## BaSiGe (P2/c), superlattice, 2/2 stacking
r²SCAN results
ΔEf: -0.50 eV/atom

## SrCuF4 (Cmc21)
r²SCAN results
ΔEf: -3.01 eV/atom

## SrCa2Au2 (Cmc21)
r²SCAN results
ΔEf: -0.68 eV/atom

## LuYCu2O4 (R-3m)
optB86b-vdW results
ΔEf: -2.50 eV/atom

## Ba3Al2Sn4 (C2/m)
r²SCAN results
ΔEf: -0.62 eV/atom

## SiB2P4 (I-4)
r²SCAN+rVV10 results
ΔEf: -0.17 eV/atom

## Ac5NpN6 (C2/m)
r²SCAN results
ΔEf: -1.32 eV/atom

## RbAmS4 (P4/nbm)
r²SCAN+rVV10 results
ΔEf: -1.28 eV/atom